Calculated properties

Compound & Space group & System & Theory & Remark & Result \\
\hline
Au1 Be1 Cs1 S2 & Cmme, orthorhombic & - & r2SCAN+rVV10 & - & mean Cs Bader volume 35.1 Å^3; mean Be Bader volume 2.1 Å^3; mean Au Bader volume 23.8 Å^3; mean S Bader volume 28.6 Å^3 \\
Cmcm ZrSi2(021) on Cmc21 BaZnF4(010) & - & - & r2SCAN+rVV10 & - & shortest nearest-neighbour distance across the interface 2.28 angstrom; interface dipole Δ 0.847 eV \\
Rb2 Se2 & P$\bar{6}$2m, hexagonal & As$_\text{Se}$ defect, 4h site at (1/3, 2/3, 0.2) & r2SCAN+rVV10 with HSE06 band edges & - & number of unpaired spins in charge state +1 2; number of unpaired spins in charge state 0 1; number of unpaired spins in charge state -1 0.00 \\
F6 Fe1 La1 & Fm$\bar{3}$m, cubic & (110) in-plane biaxial strain of -0.8% & PBEsol & - & minimum optical phonon frequency ω$_{min}$ at the Γ point (imaginary modes negative) -37.58 cm⁻¹ \\
F5 Mn1 Mo1 & C2/c, monoclinic & - & vdW-DF-C09 & - & conduction-band effective mass 1.94 m_0 \\
Cu2 Hf1 Se4 Tl2 & C2/m, monoclinic & - & PBEsol & - & atomic volume 22.4 Å³ per atom \\
yttrium scandate (001) [Pnma]/potassium hydride (100) [Fm$\bar{3}$m] interface, coincidence cell 3 & - & - & r2SCAN+rVV10 with HSE06 band edges & - & valence-band edge of the film above that of the substrate -0.158 eV; conduction-band edge of the film above that of the substrate 1.64 eV \\
S5 Sr2 U1 Zn1 & Cmc2$_1$, orthorhombic & - & r2SCAN & - & average net Bader charge per Sr atom 1.56 e; average net Bader charge per Zn atom 0.90 e; average net Bader charge per U atom 2.09 e; average net Bader charge per S atom -1.22 e \\
As4S3O & P1 & +3% biaxial strain in the (001) plane, other dimensions held & rVV10 & - & minimum optical phonon frequency ω$_{min}$ at the Γ point (imaginary modes negative) 47.13 cm⁻¹ \\
ScZrIrPd & F-43m & - & r2SCAN & - & mean Sc Bader volume 10.2 Å^3; mean Zr Bader volume 13.4 Å^3; mean Ir Bader volume 26.4 Å^3; mean Pd Bader volume 20.9 Å^3 \\
ordered Cd$_{0.5}$Hg$_{0.5}$Se$_{0.5}$S$_{0.5}$ & R3m, rhombohedral & superlattice with a 1 + 1 repeat & r2SCAN & - & formation energy -0.37 eV per atom \\
Cr7Ir & I4/mmm & - & PBEsol & doubtful & bulk modulus B 250 GPa \\
Se1 Te1 & P1, triclinic & - & r2SCAN+rVV10 & - & hydrogenic donor binding energy 3.2 meV; donor Bohr radius 96.2 angstrom; static relative permittivity ε$_r$ screening a point charge 23.7 \\
Al5 As1 In1 Sb5 & P3m1, trigonal & Pb$_\text{Al}$ defect (site 1 of 5), 1 out of 20 & LDA & - & calculated energy gap between occupied and unoccupied states 0.000 eV \\
Ti4AlSb & C2/m & - & r2SCAN & - & net magnetization 0.11 μB per atom \\
Ag2 Ba2 O2 Se2 Zn1 & I4/mmm, tetragonal & - & r2SCAN & - & effective mass of conduction electrons within the a–b plane 0.18 m_0; electron effective mass along [001] 0.17 m_0 \\
rhombohedral KNbO$_3$ & R3m, rhombohedral & Ga$_\text{Nb}$ defect, 1 out of 9 & r2SCAN & - & length of lattice vector a 5.661 angstrom; lattice parameter c 6.926 angstrom; average distance from the dopant site to its 6 nearest neighbors 2.005 angstrom; relative change in mean atomic volume -1.513 % \\
B1 Fe4 Tm1 & P6/mmm, hexagonal & - & r2SCAN & - & mass density 8.70 g/cm^3; signed distance to the hull of all other phases (positive above) 21 meV/atom; density of states at the Fermi level 0.37 per eV per atom \\
Nb1 O5 V1 & Pnma, orthorhombic & - & r2SCAN & - & elastic shear modulus 43.1 GPa; modulus of elasticity 115 GPa; Poisson's ratio ν 0.33; mass density 3.22 g/cm^3; inverse volume compressibility 114 GPa; universal anisotropic index 0.30 \\
Ba2 Cu3 Li1 O6 (111) surface & Fmmm, orthorhombic & O termination above LiCu$_2$O$_3$ & r2SCAN & - & specific surface energy 0.66 J m⁻² \\
Ag1 Ni4 Zr1 & F$\bar{4}$3m, cubic & - & r2SCAN & - & abs. cross section per particle volume (small sphere in water, 400–700 nm) 16 μm²/μm³; abs. cross section per particle volume (small sphere in water, 700–1350 nm) 3.5 μm²/μm³ \\
Cs3BiU2Se9 & P-3m1 & - & r2SCAN+rVV10 & - & 5p orbital population per Cs atom (occupied states) 6.0; band center ε_5p − E$_{VBM}$ of occupied Cs states -7.89 eV; 6s orbital population per Bi atom (occupied states) 1.9; band center ε_6s − E$_{VBM}$ of occupied Bi states -10.83 eV; 6p orbital population per Bi atom (occupied states) 2.2; 6d orbital population per U atom (occupied states) 3.0 \\
enargite-type Cu$_3$PSe$_4$ & - & - & r2SCAN & - & centroid of the Cu-projected phonon DOS 123 cm⁻¹; centroid of the P-projected phonon DOS 318 cm⁻¹; centroid of the Se-projected phonon DOS 156 cm⁻¹ \\
FeSiO3 & Pbca & - & HSE06 & - & Fe spin moment 3.49 μB \\